## Sc6As3Se2S (C2/m)
r2SCAN results
N(E_F): 0.40 per eV per atom

## Mg3In4Sn2 (C2/c)
r2SCAN results
N(E_F): 0.38 per eV per atom

## Gd2CoSi2 (C2/m)
r2SCAN results
N(E_F): 0.58 per eV per atom

## La3FeC4 (C2/m)
r2SCAN results
N(E_F): 0.36 per eV per atom

## CaMgPd4Sn2 (R-3m)
r2SCAN results
N(E_F): 0.36 per eV per atom

## CsPdH3 (P63/mmc)
r2SCAN results
N(E_F): 0.071 per eV per atom

## HgBiAs (R3m)
r2SCAN+rVV10 results
N(E_F): 0.17 per eV per atom

## SmMgIn (P-62m)
r2SCAN results
N(E_F): 0.13 per eV per atom